DFT results

* Y5Bi (No. 65): r²SCAN elastic constant (C44) 28.8 GPa, elastic constant (C55) 37.6 GPa, elastic constant (C66) 34.2 GPa
* SrAuIn (No. 62): r²SCAN interband ε2 (0.5 eV) 48, interband ε2 (0.75 eV) 48, interband ε2 (1 eV) 38, interband ε2 (1.25 eV) 29, interband ε2 (1.5 eV) 19, interband ε2 (2 eV) 17
* SrAg2RhF8 (No. 10): HSE06 calculated gap of one spin 4.28 eV
* VZnAl2 (No. 119): r²SCAN formation energy -0.22 eV/atom
* RbSrErBr6 (No. 163): HSE06 (remark: 4f levels left out) calculated band gap 5.97 eV
* MgYIr4 (No. 216): PBEsol+SOC density of states within about 0.2 eV of the Fermi level 0.942 states/eV per atom
* Ag2ZnSnCl6 (No. 146): r²SCAN shifted to the HSE06 gap refractive index at long wavelengths 2.04, electronic permittivity 4.17, refractive index at 589 nm 2.12, birefringence at long wavelengths 0.023, birefringence at 589 nm 0.026, Abbe number 19
* TaMoPt2 (No. 25): r²SCAN states at Fermi level with spin-orbit coupling 0.41 per eV per atom